UIr2Zn20 by measurement -> Sommerfeld coefficient 400 mJ/(mol K²)